Calculated properties

At the SevenNet-l3i5 (machine-learned potential) level, Nb2SeS (Fmm2) shows a unit-cell volume of 1107 Å³ and a number of formula units Z of 16.

According to r²SCAN, BaTb2O4 (Pnma) has a unit-cell volume (Z = 4) of 441.6 Å³.

At the LDA level, Hf4C2AsS (P-6m2) shows a cell volume V (Z = 1) of 117.2 Å³.

At the r²SCAN level, KNa2Cd3P3 (P63/mcm) shows a volume of the unit cell of 443.5 Å³ and a number of atoms in the cell of 18.